Q: What does PET-OMAD-S+D3(BJ) (machine-learned potential) give for InGaCdO4 (space group R3m)?
A: The cell volume (hexagonal axes) is 263.7 Å³, the number of formula units Z is 3 and the volume per atom is 12.55 Å³.

Q: What does r2SCAN+D3(BJ) give for Ga2In2SSe2Te (space group Cm)?
A: The cell volume is 443.0 Å³ and the number of atoms in the cell is 16.

Q: What does r²SCAN give for Ca2Pd3Sb2 (space group C2/m)?
A: The cell volume (14 atoms) is 304.5 Å³.

Q: What does r²SCAN give for NdPt4Sr (space group F-43m)?
A: The cell volume (Z = 4) is 470.6 Å³.